| crystal | space group | theory | remark | magnetic moment per formula unit [μB] |
|---|---|---|---|---|
| Br6CdInV | No. 149 | optB86b-vdW | another spin order may be lower | 1.99 |